Crystal, Space group, Theory, Density of states at the Fermi level [per eV per atom]
monoclinic Mg2Pd3P2, C2/m, DFT (r2SCAN), 0.35